Computed values

Task: estimate the r²SCAN+rVV10 with HSE06 band edges result for P6₃mc MgTe(112̄0) on a P4̄m2 Si₃Ge(110) [diamond structure (100)] substrate.
Answer: valence offset (film less substrate) -0.791 eV and conduction offset (film less substrate) 1.50 eV

Task: estimate the anisotropic Eliashberg theory in r²SCAN result for ZrIr₂Si (Cmcm).
Answer: superconducting temperature by anisotropic Eliashberg theory in r2SCAN 0.8 K

Q: What does HSE06 give for the (Ge_Ga–O_N) defect complex in hexagonal GaN?
A: The transition level above valence band (+2/0) is 2.61 eV and the transition level below conduction band (+2/0) is 0.58 eV.

Q: What does r2SCAN give for RhNiMn₆ (P4/mmm)?
A: The states at the Fermi level is 0.48 per eV per atom.

Task: estimate the r²SCAN+U result for CrCuO₄ (Cmcm).
Answer: largest atomic moment 0.68 μB, magnetisation 0.00 T and lead of parallel spins over the best other order -6.3 meV per magnetic atom

Q: What does r²SCAN+U give for a neutral Ba vacancy in Ba2Ti6O13 (C2/m) (Ba-rich)?
A: The unrelaxed formation energy is 5.79 eV and the change of net moment is 0.0 μB.

Q: What does r2SCAN give for SmK₂F₅ (Pnma) (remark: 4f moments left out)?
A: The net magnetic moment is 0.00 μB/atom.

Task: estimate the r²SCAN+rVV10 result for NdCsTe₂ (R3̄m) (300 K).
Answer: median free path (heat carriers) 15 nm, median speed (heat carriers) 1.5 km/s and median lifetime (heat carriers) 10 ps

Task: estimate the r2SCAN result for Ni₈Co (I4/mmm).
Answer: absorption of a small sphere in water (400 to 700 nm) 12 μm²/μm³ and absorption of a small sphere in water (700 to 1350 nm) 3.4 μm²/μm³

Task: estimate the r²SCAN+U+rVV10 result for WRb₂Cl₄F₂ (C2/m).
Answer: mean Bader basin volume (Rb) 26.2 Å³, mean Bader basin volume (W) 12.3 Å³, mean Bader basin volume (Cl) 29.3 Å³ and mean Bader basin volume (F) 16.3 Å³

Q: What does r2SCAN give for Al₄Ru₃Ni (Pmmm)?
A: The shear modulus is 121 GPa and the Young's modulus is 304 GPa.

Task: estimate the r²SCAN+rVV10 shifted to the HSE06 gap result for Gd₆Cs₂N₂Te₇ (C2/m).
Answer: refractive index at long wavelengths 2.59, electronic permittivity 6.73, refractive index at 589 nm 2.78, birefringence at long wavelengths 0.152, birefringence at 589 nm 0.164 and onset of direct absorption at 1 per μm 1.49 eV

Task: estimate the r²SCAN+rVV10 shifted to the HSE06 gap result for In₄CuAg₃Te₈ (P4̄).
Answer: computed onset above band gap 0.05 eV, onset of direct absorption at 10 per μm 2.01 eV, direct absorption at 589 nm 14 per μm and efficiency of an ideal solar cell 0.5 μm thick by direct absorption 29.5 %

Q: What does r²SCAN+rVV10 give for P4/nmm Bi₂OS₂(001)/P3̄m1 SnSe₂(0001)?
A: The work of separation is 0.29 J/m², the shortest distance across is 3.56 Å and the interface dipole is -0.05 eV.

Q: What does HSE06 give for Cd substituting for In (next to 1 As and 3 P) in In2GaP2As (Cm) (1 in 12)?
A: The computed widest gap near the Fermi level is 1.090 eV and the computed gap between filled and empty levels is 0.000 eV.

Q: What does r2SCAN give for CuPt₄Fe₃ (P4/mmm)?
A: The sizes of spin moments (with spin-orbit coupling, Fe) is 3.30 μB and the net spin moment (with spin-orbit coupling) is 10.86 μB per formula unit.